First-principles data

[DFT (r2SCAN)] AmI3O9 (P21/c, #14): sizes of spin moments (with spin-orbit coupling, Am) = 5.29 μB, net spin moment (with spin-orbit coupling) = 5.83 μB per formula unit
[r²SCAN+D3(BJ)] BiSbAlS4Br (Cm), -1.6% biaxial strain in the (001) plane: lowest optical phonon at the zone centre (negative if imaginary) = 53.93 cm⁻¹
[r²SCAN+rVV10] (H3O)VF6 (P-1, #2): electron mass (at 6° from a) = 23 m_e, electron mass (at 20° from [01−1]) = 37 m_e, electron mass (at 14° from [011]) = 48 m_e
[DFT (r2SCAN)] YRh3Ge2 (P63/mmc, #194): electrons per atom (filled shells, Ge 4p) = 2.7, band centre from the Fermi level (filled shells, Ge 4p) = -3.87 eV
[DFT (r2SCAN)] Y3Ir2Si (Pnma, #62): states at Fermi level with spin-orbit coupling = 0.69 per eV per atom, cohesive energy with spin-orbit coupling = 5.83 eV/atom
[r²SCAN+rVV10] MgMoPoO6 (P21212, #18): electrons per atom (filled shells, Mo 4d) = 3.4, band centre from the valence band top (filled shells, Mo 4d) = -4.21 eV, electrons per atom (filled shells, Po 6p) = 1.7, band centre from the valence band top (filled shells, Po 6p) = -3.85 eV, electrons per atom (filled shells, O 2p) = 4.9, band centre from the valence band top (filled shells, O 2p) = -2.30 eV
[HSE12s] ordered ZnSi0.5Ge0.5N2 (Pc, #7) (remark: doubtful: it includes the strain energy of another functional's geometry): energy of mixing from ZnSiN2 and ZnGeN2 in the Pna21 structure = 1.864 meV/atom
[DFT (r2SCAN)] FeAl (Imma), +3% biaxial strain in the (001) plane: lowest optical phonon at the zone centre (negative if imaginary) = 100.3 cm⁻¹
[DFT (r2SCAN)] alpha-yttrium fluorosulfide (P4/nmm, #129), T = 600 K: cubic forces at classical thermal displacements percent of harmonic = 19, four phonon percent of heat carrying phonons scattering = 12, tunnelling percent of conductivity = 12
[PET-MAD-S 1.6 (machine-learned potential)] Cs2LiRhF6 (P-3m1): lowest optical phonon at the zone centre (negative if imaginary) = 43.12 cm⁻¹
[r²SCAN+U] Nb3W(PO4)6 (R3, #146): energy above hull = 0.0 meV/atom, density = 3.52 g/cm³
[PET-OMAD-S (machine-learned potential)] CdHg2Te3 (P3m1, #156): formation energy = -0.21 eV per atom